Calculated properties

| formula | symmetry | method | calculated band gap [eV] |
|---|---|---|---|
| YPd₂Ge₂ | I4/mmm | DFT (PBEsol) | 0.00 |